Simulation summary

According to r2SCAN+rVV10, InK$_{2}$RbCl$_{4}$ in P2/m, no. 10 has a mean Bader basin volume (Rb) of 27.9 Å³, a mean Bader basin volume (K) of 21.3 Å³, a mean Bader basin volume (In) of 32.4 Å³ and a mean Bader basin volume (Cl) of 37.8 Å³. At the DFT-r2SCAN level, CaCoRhB2 in I-4m2 shows a states at the Fermi level of 0.16 per eV per atom. According to DFT-r2SCAN, IrW$_{2}$B$_{2}$ in P4/mbm, no. 127 has a volume of 11.3 Å³/atom. According to DFT-r2SCAN, Ba4SrBi3O12 in Im-3m has a states at the Fermi level of 0.14 per eV per atom.